Simulation summary

Formula & Symmetry & Method & Result \\
\hline
TiCo$_{3}$Al$_{2}$ & #65 & DFT-r2SCAN & titanium 3d occupation number per atom 2.9; occupied Ti 3d band center relative to the Fermi level -2.62 eV; cobalt 3d occupation number per atom 8.0; occupied Co 3d band center relative to the Fermi level -2.30 eV; aluminum 3p occupation number per atom 2.5; occupied Al 3p band center relative to the Fermi level -4.08 eV \\
NaCrPu$_{2}$N$_{4}$ & #63 & DFT-r2SCAN & nitrogen 2p occupation number per atom 3.9; occupied N 2p band center relative to the Fermi level -3.68 eV \\
Cs$_{6}$Si$_{2}$OS$_{6}$ & #14 & r²SCAN+rVV10 & cesium 5p occupation number per atom 6.0; normalized first moment of the occupied Cs 5p projected density of states about the VBM -7.78 eV; silicon 3p occupation number per atom 1.9; normalized first moment of the occupied Si 3p projected density of states about the VBM -6.07 eV; oxygen 2p occupation number per atom 5.1; normalized first moment of the occupied O 2p projected density of states about the VBM -4.35 eV \\
K$_{2}$Ir(IO$_{3}$)$_{6}$ & #148 & DFT-r2SCAN & oxygen 2p occupation number per atom 4.8; normalized first moment of the occupied O 2p projected density of states about the VBM -3.36 eV \\
Nb$_{3}$AlC & #63 & DFT-r2SCAN & niobium 4d occupation number per atom 4.1; occupied Nb 4d band center relative to the Fermi level -2.55 eV; aluminum 3p occupation number per atom 2.2; occupied Al 3p band center relative to the Fermi level -2.58 eV; carbon 2p occupation number per atom 3.2; occupied C 2p band center relative to the Fermi level -4.26 eV \\
HfNi6Si4 & P-6m2 & DFT-r2SCAN & hafnium 5d occupation number per atom 3.2; occupied Hf 5d band center relative to the Fermi level -3.16 eV; nickel 3d occupation number per atom 8.9; occupied Ni 3d band center relative to the Fermi level -2.67 eV; silicon 3p occupation number per atom 3.1; occupied Si 3p band center relative to the Fermi level -4.71 eV \\
Rb$_{2}$U$_{2}$SnTe$_{6}$ & #12 & r²SCAN+rVV10 & rubidium 4p occupation number per atom 6.0; normalized first moment of the occupied Rb 4p projected density of states about the VBM -11.53 eV; uranium 6d occupation number per atom 2.4; uranium 5f occupation number per atom 2.9; normalized first moment of the occupied U 5f projected density of states about the VBM -0.60 eV; tin 5s occupation number per atom 1.9 \\
DyPdTl & #189 & DFT-r2SCAN & thallium 6p occupation number per atom 2.2; occupied Tl 6p band center relative to the Fermi level -2.30 eV \\
ordered SnSe$_{0.5}$S$_{1.5}$ & #8 & r²SCAN+rVV10 & tin 5s occupation number per atom 1.2; normalized first moment of the occupied Sn 5s projected density of states about the VBM -7.58 eV; tin 5p occupation number per atom 2.0; selenium 4p occupation number per atom 4.4; normalized first moment of the occupied Se 4p projected density of states about the VBM -1.79 eV; sulfur 3p occupation number per atom 4.5 \\
γ-LiAlO$_{2}$ & - & DFT-r2SCAN & aluminum 3p occupation number per atom 0.7; normalized first moment of the occupied Al 3p projected density of states about the VBM -2.91 eV; oxygen 2p occupation number per atom 5.3; normalized first moment of the occupied O 2p projected density of states about the VBM -1.84 eV \\
C22H16N2O12 & P-1 & r²SCAN+rVV10 & carbon 2p occupation number per atom 2.5; normalized first moment of the occupied C 2p projected density of states about the VBM -5.08 eV; hydrogen 1s occupation number per atom 0.6; normalized first moment of the occupied H 1s projected density of states about the VBM -6.40 eV; oxygen 2p occupation number per atom 4.7; normalized first moment of the occupied O 2p projected density of states about the VBM -3.07 eV \\
FrHgF$_{4}$ & #15 & DFT-r2SCAN & mercury 5d occupation number per atom 9.5; normalized first moment of the occupied Hg 5d projected density of states about the VBM -5.22 eV; fluorine 2p occupation number per atom 5.6; normalized first moment of the occupied F 2p projected density of states about the VBM -2.40 eV \\
TlAg$_{2}$AlSe$_{4}$ & #82 & r²SCAN+rVV10 & thallium 6s occupation number per atom 1.3; normalized first moment of the occupied Tl 6s projected density of states about the VBM -6.50 eV; thallium 6p occupation number per atom 1.5; silver 4d occupation number per atom 9.9; normalized first moment of the occupied Ag 4d projected density of states about the VBM -3.13 eV; aluminum 3p occupation number per atom 1.7 \\
Li$_{2}$Au$_{5}$Cd & #139 & DFT-r2SCAN & gold 5d occupation number per atom 9.8; occupied Au 5d band center relative to the Fermi level -4.55 eV; cadmium 4d occupation number per atom 10; occupied Cd 4d band center relative to the Fermi level -9.43 eV \\
Hf3NiPd3As4 & Pm & DFT-r2SCAN & arsenic 4s occupation number per atom 1.5; occupied As 4s band center relative to the Fermi level -12.18 eV; arsenic 4p occupation number per atom 3.7; occupied As 4p band center relative to the Fermi level -4.34 eV \\
NaSn2(PO4)3 & R-3 & DFT-r2SCAN & oxygen 2p occupation number per atom 5.1; normalized first moment of the occupied O 2p projected density of states about the VBM -2.56 eV \\
KTl$_{3}$(SeO$_{3}$)$_{2}$ & #12 & DFT-r2SCAN & potassium 3p occupation number per atom 6.0; normalized first moment of the occupied K 3p projected density of states about the VBM -12.26 eV; thallium 6s occupation number per atom 1.8; normalized first moment of the occupied Tl 6s projected density of states about the VBM -3.33 eV; thallium 6p occupation number per atom 0.7; normalized first moment of the occupied Tl 6p projected density of states about the VBM -3.07 eV \\
AuIn & #63 & DFT-r2SCAN & gold 5d occupation number per atom 9.6; occupied Au 5d band center relative to the Fermi level -4.91 eV; indium 5s occupation number per atom 1.4; occupied In 5s band center relative to the Fermi level -5.17 eV; indium 5p occupation number per atom 2.0; occupied In 5p band center relative to the Fermi level -3.89 eV \\
cobaltarthurite (CoFe$_{2}$(AsO$_{4}$)$_{2}$(OH)$_{2}$·4H$_{2}$O) & - & r²SCAN+U & arsenic 4s occupation number per atom 0.5; normalized first moment of the occupied As 4s projected density of states about the VBM -9.19 eV; arsenic 4p occupation number per atom 1.2; normalized first moment of the occupied As 4p projected density of states about the VBM -5.30 eV; oxygen 2p occupation number per atom 5.1; normalized first moment of the occupied O 2p projected density of states about the VBM -3.62 eV \\
CsRh$_{5}$S$_{8}$ & #12 & DFT-r2SCAN & cesium 5p occupation number per atom 6.0; normalized first moment of the occupied Cs 5p projected density of states about the VBM -8.82 eV; rhodium 4d occupation number per atom 7.8; normalized first moment of the occupied Rh 4d projected density of states about the VBM -2.76 eV; sulfur 3p occupation number per atom 4.4; normalized first moment of the occupied S 3p projected density of states about the VBM -3.79 eV \\
RhPd$_{3}$Cu$_{2}$ & #123 & DFT-r2SCAN & rhodium 4d occupation number per atom 8.2; occupied Rh 4d band center relative to the Fermi level -2.62 eV; palladium 4d occupation number per atom 9.4; occupied Pd 4d band center relative to the Fermi level -2.80 eV; copper 3d occupation number per atom 9.8; occupied Cu 3d band center relative to the Fermi level -2.19 eV \\
Sr(OH)Cl·4H$_{2}$O & #2 & r²SCAN+rVV10 & oxygen 2p occupation number per atom 5.1; normalized first moment of the occupied O 2p projected density of states about the VBM -3.01 eV; hydrogen 1s occupation number per atom 0.4; normalized first moment of the occupied H 1s projected density of states about the VBM -6.03 eV; chlorine 3p occupation number per atom 5.7; normalized first moment of the occupied Cl 3p projected density of states about the VBM -0.48 eV \\
Ti$_{6}$TaIr$_{5}$ & #65 & DFT-r2SCAN & titanium 3d occupation number per atom 2.8; occupied Ti 3d band center relative to the Fermi level -2.84 eV; tantalum 5d occupation number per atom 4.4; occupied Ta 5d band center relative to the Fermi level -1.95 eV; iridium 5d occupation number per atom 8.0; occupied Ir 5d band center relative to the Fermi level -3.89 eV \\
BaYAgTe$_{2}$Se & #12 & r²SCAN+rVV10 & silver 4d occupation number per atom 9.8; normalized first moment of the occupied Ag 4d projected density of states about the VBM -4.40 eV; barium 5p occupation number per atom 6.0; normalized first moment of the occupied Ba 5p projected density of states about the VBM -13.52 eV; yttrium 4d occupation number per atom 1.9; tellurium 5s occupation number per atom 1.8 \\
Mg$_{5}$InBi$_{4}$ & #12 & r²SCAN+rVV10 & indium 5s occupation number per atom 1.5; occupied In 5s band center relative to the Fermi level -4.63 eV; indium 5p occupation number per atom 1.6; bismuth 6s occupation number per atom 1.8; occupied Bi 6s band center relative to the Fermi level -11.12 eV; bismuth 6p occupation number per atom 4.5 \\
Sm$_{2}$SiO$_{4}$Se & #57 & DFT-r2SCAN & selenium 4p occupation number per atom 4.8; normalized first moment of the occupied Se 4p projected density of states about the VBM -1.58 eV \\
Mg3Ga2 & P4/mbm & DFT-r2SCAN & gallium 4s occupation number per atom 1.6; occupied Ga 4s band center relative to the Fermi level -6.26 eV; gallium 4p occupation number per atom 3.2; occupied Ga 4p band center relative to the Fermi level -2.77 eV \\
Ag$_{4}$InGa$_{4}$ & #137 & DFT-r2SCAN & silver 4d occupation number per atom 9.7; occupied Ag 4d band center relative to the Fermi level -5.36 eV; indium 5s occupation number per atom 1.5; occupied In 5s band center relative to the Fermi level -4.52 eV; indium 5p occupation number per atom 1.7; occupied In 5p band center relative to the Fermi level -3.49 eV \\
ZrPdIn$_{5}$ & #123 & DFT-r2SCAN & indium 5p occupation number per atom 2.0; occupied In 5p band center relative to the Fermi level -3.83 eV \\
Hf$_{2}$ON$_{2}$ & #12 & DFT-r2SCAN & hafnium 5d occupation number per atom 1.9; normalized first moment of the occupied Hf 5d projected density of states about the VBM -3.34 eV; oxygen 2p occupation number per atom 4.9; normalized first moment of the occupied O 2p projected density of states about the VBM -3.78 eV; nitrogen 2p occupation number per atom 4.2; normalized first moment of the occupied N 2p projected density of states about the VBM -2.28 eV \\
Sr$_{2}$AlRuO$_{6}$ & #225 & DFT-r2SCAN & aluminum 3p occupation number per atom 0.6; normalized first moment of the occupied Al 3p projected density of states about the VBM -5.12 eV; ruthenium 4d occupation number per atom 5.6; normalized first moment of the occupied Ru 4d projected density of states about the VBM -4.65 eV; oxygen 2p occupation number per atom 5.1; normalized first moment of the occupied O 2p projected density of states about the VBM -3.19 eV \\
SrZrPt$_{2}$Ga$_{2}$ & #164 & DFT-r2SCAN & zirconium 4d occupation number per atom 2.9; occupied Zr 4d band center relative to the Fermi level -2.80 eV; platinum 5d occupation number per atom 9.0; occupied Pt 5d band center relative to the Fermi level -3.48 eV; gallium 4s occupation number per atom 1.3; occupied Ga 4s band center relative to the Fermi level -6.55 eV \\